{"compound": "dihafnium nitride (Hf2N)", "space_group": "Pnnm", "method": "r²SCAN", "closest Hf–N contact distance [angstrom]": 2.23}
{"compound": "Zr2Al4C5", "space_group": "R-3m", "system": "(0001) surface", "method": "r²SCAN+D4", "surface energy [J/m^2]": 1.35}
{"compound": "intermetallic Nb8Mo", "space_group": "I4/mmm", "method": "r²SCAN", "ρλ product along the least favorable axis [×10⁻¹⁶ Ω m²]": 6.24}
{"compound": "barium selenide Ba4Se3", "space_group": "R-3m", "method": "r²SCAN+rVV10", "stiffness matrix element C11 [GPa]": 46.7, "stiffness matrix element C12 [GPa]": 18.7, "stiffness matrix element C13 [GPa]": 17.7, "stiffness matrix element C33 [GPa]": 47.0, "stiffness matrix element C44 [GPa]": 5.7, "stiffness matrix element C14 [GPa]": -0.7}
{"compound": "silver indium aluminum selenide Ag3InAl2Se6", "space_group": "I-4", "method": "r²SCAN+rVV10", "calculated smallest direct gap [eV]": 1.24}
{"compound": "Ni3Pt4Ga2", "space_group": "C2/m", "method": "r²SCAN", "remark": "metallic, and in good metals electrons carry most of the heat", "Pugh's ratio B/G": 3.54, "speed of longitudinal sound waves [km s⁻¹]": 4.44, "v_t [km s⁻¹]": 2.01, "Debye-averaged speed of sound [km s⁻¹]": 2.27, "Debye characteristic temperature [K]": 284, "lower limit of lattice thermal conductivity [W/(m K)]": 0.83}
{"compound": "quadruple perovskite LaCu3Ru4O12", "method": "r²SCAN", "abs. cross section per particle volume (small sphere in water, 400–700 nm) [μm²/μm³]": 16, "abs. cross section per particle volume (small sphere in water, 700–1350 nm) [μm²/μm³]": 14}
{"compound": "Cu2CdGeTe3Se", "space_group": "I-42m", "system": "substitutionally disordered alloy", "method": "r²SCAN+rVV10", "heat of mixing [meV/atom]": 10.3, "interaction parameter Ω [eV per shared site]": 0.110, "calculated density [g/cm³]": 6.00, "excess volume relative to Vegard's law [%]": 0.0}
{"compound": "2H-tantalum disulfide", "method": "r²SCAN+rVV10", "energy barrier for interlayer sliding [meV Å⁻²]": 1.81, "sliding energy barrier (higher value if there are two interlayer gaps) [meV Å⁻²]": 1.81}
{"compound": "HfZrPd2Cu2In2", "space_group": "P-4m2", "method": "r²SCAN", "per-atom electron population of the occupied Cu(3d) states": 9.7, "normalized first moment of the occupied Cu 3d projected density of states about E_F [eV]": -3.26, "per-atom electron population of the occupied In(5s) states": 1.1, "normalized first moment of the occupied In 5s projected density of states about E_F [eV]": -6.52, "per-atom electron population of the occupied In(5p) states": 2.6, "normalized first moment of the occupied In 5p projected density of states about E_F [eV]": -3.05}
{"compound": "K2Na(NH2)3", "space_group": "P4_2/m", "system": "(001) slab, terminated by a half layer of K over 2 H", "method": "r²SCAN", "γ_avg [J/m^2]": 0.25, "position of filled surface states above the valence band edge [eV]": 0.47, "mean surface stress (f_xx + f_yy)/2 (tension positive) [N/m]": 0.0}
{"compound": "barium copper fluoride BaCu2F8", "space_group": "I422", "method": "HSE", "calculated smallest direct gap [eV]": 4.13, "bandgap calculated with spin–orbit coupling (SOC) [eV]": 4.06}
{"compound": "niobium gallium germanide Nb5Ga2Ge", "space_group": "I4/mcm", "method": "r²SCAN", "interband imaginary permittivity ε″ at 0.5 eV": 53, "interband imaginary permittivity ε″ at 0.75 eV": 39, "interband imaginary permittivity ε″ at 1 eV": 36, "interband imaginary permittivity ε″ at 1.25 eV": 35, "interband imaginary permittivity ε″ at 1.5 eV": 26, "interband imaginary permittivity ε″ at 2 eV": 21}
{"compound": "intermetallic Ba2MgCuZn2", "space_group": "Ibam", "method": "r²SCAN", "magnetization [T]": 0.036, "spin polarization at the Fermi level [%]": 0.0}
{"compound": "TiCuGeAs", "space_group": "P4/nmm", "method": "r²SCAN", "V_zz(Ti) [×10²¹ V/m²]": -0.12, "electric field gradient asymmetry η at the titanium nucleus": 0.00, "magnitude of e²qQ/h at the Ti site [MHz]": 0.719, "highest pure quadrupole resonance frequency of titanium [MHz]": 0.154, "V_zz(Cu) [×10²¹ V/m²]": 1.99, "electric field gradient asymmetry η at the copper nucleus": 0.00}
{"compound": "scandium hafnium copper germanide ScHfCu2Ge2", "space_group": "P3m1", "method": "r²SCAN", "plasma energy [eV]": 3.08, "Fermi-surface rms average of v_F [×10⁵ m/s]": 3.88, "electrical resistivity times electron MFP [×10⁻¹⁶ Ω m²]": 20.8, "minimum unscreened plasma frequency [eV]": 2.51, "ħω_p (max) [eV]": 3.32, "best-axis ρλ [×10⁻¹⁶ Ω m²]": 18.5}
{"compound": "V3Cr2Ni", "space_group": "P4/mmm", "method": "r²SCAN", "per-atom electron population of the occupied V(3d) states": 3.9, "normalized first moment of the occupied V 3d projected density of states about E_F [eV]": -1.84, "per-atom electron population of the occupied Cr(3d) states": 5.2, "normalized first moment of the occupied Cr 3d projected density of states about E_F [eV]": -1.81, "per-atom electron population of the occupied Ni(3d) states": 8.7, "normalized first moment of the occupied Ni 3d projected density of states about E_F [eV]": -2.70}
{"compound": "lithium calcium gallium nitride LiCaGaN2", "space_group": "P2_1/c", "system": "300 K", "method": "r²SCAN", "lattice thermal conductivity κ_L of an individual 100 nm crystallite along the a axis [W/(m K)]": 4.8, "intragranular κ_lat along the b axis (grain size 100 nm) [W/(m K)]": 4.4, "intragrain lattice thermal conductivity along c for a grain size of 100 nm [W/(m K)]": 5.9}
{"compound": "tetragonal Pt3Al", "space_group": "P4/mbm", "system": "Li_Al defect, 1/8 substitution", "method": "r²SCAN", "unit cell dimension a [angstrom]": 5.458, "unit cell dimension c [angstrom]": 7.880, "average nearest-neighbor distance at the 10-coordinate dopant site [angstrom]": 2.681, "relative change in mean atomic volume [%]": -0.509}
{"compound": "intermetallic La2MgNi2", "space_group": "Immm", "method": "r²SCAN", "bandwidth of hyperbolic dispersion [eV]": 0.00, "interband ε_2 averaged over 800–2500 nm": 40}
{"compound": "Ag2CdSiS4", "space_group": "Pmn21", "system": "neutral Ag vacancy, Ag-rich", "method": "r²SCAN", "unrelaxed defect formation energy [eV]": 1.06}
{"compound": "barium yttrium selenide BaY2Se3", "space_group": "P-3m1", "system": "P3m1 ordered phase, 33% dissimilar pairs", "method": "r²SCAN", "remark": "doubtful", "energy difference ΔE with respect to the C2/m ordered configuration [meV/atom]": -0.003}
{"compound": "neodymium hydroxysulfate (Nd(SO4)(OH))", "space_group": "P2_1/c", "system": "v_H defect", "method": "r²SCAN with HSE06 band edges", "ZPL energy for electron capture by the 0 charge state [eV]": 5.04, "relaxation energy E_rel (electron capture, initial charge 0) [eV]": 1.62, "avg. phonon energy (e⁻ capture at q = 0) [meV]": 54, "lower limit of the Huang-Rhys parameter for electron capture at q = 0": 29.8, "classical energy barrier to non-radiative electron capture by the defect in charge state 0 [eV]": 1.81, "peak emission energy E_em for electron capture at charge 0 (if radiative) [eV]": 3.42}
{"compound": "barium cobalt ruthenium oxide Ba3CoRu2O9", "space_group": "P-3m1", "method": "r²SCAN+U", "VB1–VB2 splitting in the spin channel of the VBM [eV]": 0.00}